First-principles data

trigonal PdCr2Te6 in P-31m, trigonal, +1% [11-20] uniaxial strain by HSE → calculated bandgap 0.0 eV
double perovskite OsNiCa2O6 by r2SCAN+U → density 6.22 g/cm3
triclinic C12H13N3S in P-1, triclinic by HSE → calculated bandgap 3.6 eV
HgGa4P4Se in R3m, (11-20) surface, 5.8 Å film by HISS+SOC → calculated minimum vertical band gap 1.665 eV
monoclinic ordered LaAlSe1.5S0.5 in Pm, monoclinic by GGA-PBEsol → εs 29
hexagonal SnMgBa in P6_3/mmc, hexagonal by r2SCAN shifted to the HSE06 gap → ordinary-ray index of refraction at a wavelength of 589 nm 3.40, c-axis refractive index at 589 nm 2.86
CsErCdTe3 in Cmcm by r2SCAN+rVV10 (remark: 4f levels left out) → E above hull 0.0 meV per atom, density 6.04 g/cm3, ΔEf with SOC -1.275 eV per atom; vs measured: density 6.016 g/cm³ (orthorhombic, X-ray density)
monoclinic RhBa2Rb3O6 in C2/m, monoclinic by r²SCAN → DOS effective mass md* of the conduction band 3.4 m_0, effective DOS Nc (T = 300 K) 1.6e+20 per cm³, energy of the next same-spin conduction band above the lowest conduction band 0.03 eV, separation between Ec↑ and Ec↓ 1.58 eV, effective mass (holes) 7.8 m_0, mdh* 6.9 m_0
YNi4PSe4 in R3 by r2SCAN+rVV10 → calculated bandgap 0.0 eV
triclinic CrCa2N3 in P-1, triclinic, T = 600 K by r²SCAN → frequency at which the normalised accumulated lattice thermal conductivity reaches 50% 90 cm⁻¹, frequency at which the normalised accumulated lattice thermal conductivity reaches 90% 288 cm⁻¹
orthorhombic CuScY2 in Imm2, orthorhombic by r²SCAN → mean atomic volume 25 A^3/atom
tetragonal Am2PbO2 in I4/mmm, tetragonal by r²SCAN → unscreened Drude plasma frequency ħω_p 3.72 eV, smallest principal value of unscreened ħω_p 0.61 eV, negative of the ratio of the real to the imaginary part of the permittivity at 633 nm 1.2, solar absorptivity of the opaque material 45 %, mean imaginary dielectric constant ε₂ due to interband transitions at wavelengths of 800 to 2500 nm 24